Formula, Space group, Functional, Spread of O 1s binding energies across sites (HSE06) [eV]
Ce1 O4 Sr2, Pbam, "HSE06, with a core hole", 0.06